Calculated properties

r2SCAN run on Ta2W3N5 in Cm finished: unit cell volume = 209.4 Å³, number of formula units Z = 2
WC run on Ti6N in Cmmm finished: volume of the unit cell (Z = 2) = 206.9 Å³, volume per atom = 14.78 Å³
HSE06 run on tungsten hemicarbide (W2C) in I4/mcm finished: cell volume V = 141.6 Å³, number of formula units Z = 4, volume per atom = 11.80 Å³
PET-OMAD-S (machine-learned potential) run on CaPdSn2 in Pnma finished: cell volume V = 363.5 Å³, number of atoms in the cell = 16
r2SCAN run on antiperovskite Y3TlC finished: volume of the unit cell (Z = 1) = 118.4 Å³
HSE06 run on Sb3Se4 in P63/m finished: unit cell volume (Z = 2) = 390.3 Å³, volume per atom = 27.88 Å³
LDA run on CuAgGa2O4 in P2/m finished: cell volume = 89.99 Å³, number of formula units Z = 1
r2SCAN run on Ti2TaCu6 in P6/mmm finished: volume of the conventional unit cell (Z = 1) = 118.9 Å³, volume per atom = 13.22 Å³